DFT results

SCAN predicts that AuSnBi (F-43m) has a mean Fermi velocity of 7.446 10⁵ m/s.

HSE gives IrPt3 (P4/mmm) a mean Fermi velocity of 5.818 10⁵ m/s.

AM05 gives NbPt3 (I4/mmm) (biaxially strained by -1.2% in the (001) plane) a mean Fermi velocity of 4.748 10⁵ m/s.

HSE gives Ni2AuZn (I4/mmm) a mean Fermi velocity of 6.998 10⁵ m/s.

r²SCAN gives Ni3Ga (I4/mmm) ([110] axis strained uniaxially by +0.75%) a mean Fermi velocity of 1.801 10⁵ m/s, an energy relative to the unstrained cell of 0.158 meV/atom and a uniaxial stress, positive in tension of 0.999 GPa.

GGA-PBEsol gives AgSc2In (P4/mmm) (remark: doubtful) a mean Fermi velocity of 2.429 10⁵ m/s.

r2SCAN+rVV10 predicts that Nb2MoZn (P4/mmm) (remark: doubtful) has a mean Fermi velocity of 4.131 10⁵ m/s.

r2SCAN-L predicts that Ba3Y (P4/mmm) (remark: doubtful) has a mean Fermi velocity of 2.224 10⁵ m/s.

WC predicts that yttrium dialuminide (YAl2) (P6/mmm) has a mean Fermi velocity of 6.169 10⁵ m/s.

GGA-PBEsol gives L12 Fe3Pt (Pm-3m) ([110] axis strained uniaxially by +4.5%) a mean Fermi velocity of 3.271 10⁵ m/s, a spin polarisation near the Fermi level of -56.69 %, a largest spin moment on one atom of 2.779 μB, an energy relative to the unstrained cell of 4.697 meV/atom and a uniaxial stress, positive in tension of 1.671 GPa. In the lab, unstrained Fe3Pt (ordered fcc, Pm-3m) shows an ordered moment of 2.7 μB (for Fe).

HSE gives NiAs-type ScTe (P63/mmc) (+2% uniaxial strain along [1-100], other dimensions held) (remark: doubtful) a mean Fermi velocity of 4.561 10⁵ m/s.

GGA-PBEsol predicts that Ag2NiAu (P4/mmm) (pressurized to 3 GPa) has a mean Fermi velocity of 4.737 10⁵ m/s.